Formula; Space group; Theory; Remark; Electron effective mass [mₑ]
Sc3Y2GaN6; P3m1; PBEsol; doubtful: two programs disagree under PBEsol; 0.50